- MgAg2SiTe4 in I-42m: PBEsol electron effective mass 0.09 m_e
- C10H6S2 in P-1: r2SCAN+D3(BJ) electron effective mass 1.50 m_e
- AgCuBr6 in P-1: r2SCAN+rVV10 electron effective mass 1.40 m_e
- K4BeBi2 in R-3m: HLE16 electron effective mass 0.32 m_e
- RbLaHgSe3 in Cmcm: r2SCAN+rVV10 electron effective mass 0.27 m_e
- C6H15ClN4O2 in P1: r2SCAN+rVV10 electron effective mass 9.00 m_e
- RaBe2Si2O7 in Pmn2_1: r2SCAN electron effective mass 0.41 m_e
- GaAl4BP6 in P3m1: HSE06 electron effective mass 0.24 m_e
- InAl2B2Sb4As in Imm2: vdW-DF-C09 electron effective mass 0.17 m_e
- RbLiNpS3 in Cmcm: r2SCAN+rVV10 electron effective mass 10.00 m_e
- KSrCdBr5 in C2/c: r2SCAN+rVV10 electron effective mass 0.45 m_e
- Nb4Rh5Bi5 in I-4: r2SCAN electron effective mass 0.67 m_e